K2NiTeO6 (R3) | HSE06 | calculated smallest valence-to-conduction band separation at the same k-point: 3.15 eV | calculated band gap including spin-orbit coupling: 3.06 eV
Sc₂Cr₃O₁₂ (scandium chromate) (Fmm2) | HSE06 | calculated smallest valence-to-conduction band separation at the same k-point: 2.98 eV
BaLaBi₂Se₆ (P2₁/c) | r²SCAN+rVV10 | calculated smallest valence-to-conduction band separation at the same k-point: 1.17 eV | calculated band gap including spin-orbit coupling: 0.31 eV
La₇OsBr₁₂ (R3̄) | r²SCAN+rVV10 | calculated smallest valence-to-conduction band separation at the same k-point: 0.24 eV | calculated band gap including spin-orbit coupling: 0.17 eV
V₄Mo₂O₁₃ (P1) | HSE06 | calculated smallest valence-to-conduction band separation at the same k-point: 1.37 eV
Ca₂Ti₆O₁₁N₂ (Cm) | HSE06 | calculated smallest valence-to-conduction band separation at the same k-point: 3.48 eV | calculated band gap including spin-orbit coupling: 3.37 eV
AlO(NO₃) (F4̄3m) | HSE06 | calculated smallest valence-to-conduction band separation at the same k-point: 2.58 eV
Na2CrF8 (C2/m) | HSE06 | calculated smallest valence-to-conduction band separation at the same k-point: 2.36 eV
RbCuThS3 (Cmcm) | HSE06 | calculated smallest valence-to-conduction band separation at the same k-point: 2.99 eV | calculated band gap including spin-orbit coupling: 2.99 eV | calculated spin-orbit-corrected direct band-gap energy: 2.99 eV
Li₂SO₄·H₂O (P2₁) | PBE | calculated smallest valence-to-conduction band separation at the same k-point: 5.62 eV
NiPaIrO₆ (P4₂nm) | r²SCAN+U | calculated smallest valence-to-conduction band separation at the same k-point: 0.60 eV
Rb2HfMoN4 (I-4) | r2SCAN | calculated smallest valence-to-conduction band separation at the same k-point: 2.39 eV | calculated band gap including spin-orbit coupling: 2.26 eV
ZnGe(PO₄)₂ (C2/m) | HSE06 | calculated smallest valence-to-conduction band separation at the same k-point: 5.49 eV
Ba₃Ce₂O₅F₂ (I4/mmm) | HSE06 | calculated smallest valence-to-conduction band separation at the same k-point: 1.51 eV
Li₂CaMnCl₈ (P1̄) | r²SCAN+U+rVV10 | calculated smallest valence-to-conduction band separation at the same k-point: 0.83 eV
C₈H₁₆O₅Sn (C2/c) | HSE06 | calculated smallest valence-to-conduction band separation at the same k-point: 4.82 eV | calculated band gap including spin-orbit coupling: 4.76 eV | calculated spin-orbit-corrected direct band-gap energy: 4.82 eV